Calculated properties

## L10 TiGa (P4/mmm, no. 123)
DFT-r2SCAN results
unscreened plasma frequency: 5.1 eV
r.m.s. band velocity at the Fermi level: 0.50 ×10⁶ m/s
N(E_F) for both spins: 0.61 per eV per atom
electron-phonon interaction constant λ_el-ph: 0.34
transport electron-phonon coupling constant: 0.36
phonon energy at 50% of the integrated transport EPC strength λ_tr: 22 meV

## Co1 Hf2 V3 (R-3m, no. 166)
PBEsol + SOC results
unscreened plasma frequency: 2.7 eV
r.m.s. band velocity at the Fermi level: 0.26 ×10⁶ m/s
N(E_F) for both spins: 0.64 per eV per atom
electron-phonon interaction constant λ_el-ph: 0.28
transport electron-phonon coupling constant: 0.28
phonon energy at 50% of the integrated transport EPC strength λ_tr: 19 meV

## Ba2 In3 Zn1 (Cm, no. 8)
DFT-r2SCAN results
unscreened plasma frequency: 2.9 eV
r.m.s. band velocity at the Fermi level: 0.49 ×10⁶ m/s
N(E_F) for both spins: 0.43 per eV per atom
electron-phonon interaction constant λ_el-ph: 0.44
transport electron-phonon coupling constant: 0.46
phonon energy at 50% of the integrated transport EPC strength λ_tr: 9.0 meV

## BaCu8As4 (I4/m)
DFT-PBEsol results
plasma energy ħω_p along a: 2.6 eV
plasma energy along the c axis: 4.5 eV

## Ca1 Mg2 Rh1 (Pnma, no. 62)
DFT-r2SCAN results
plasma energy ħω_p along a: 3.5 eV
Drude plasma frequency along b: 4.3 eV
plasma energy along the c axis: 3.5 eV

## SrHg3 (P63/mmc)
DFT-r2SCAN results
unscreened plasma frequency: 5.3 eV
r.m.s. band velocity at the Fermi level: 0.75 ×10⁶ m/s
ħω_ln: 4.0 meV
Allen–Dynes root-mean-square phonon frequency ω_2: 5.6 meV
product λ⟨ω²⟩ of electron-phonon coupling strength and mean-square phonon energy: 31 meV²
phonon energy ħω where cumulative λ(ω) reaches λ/2: 4.3 meV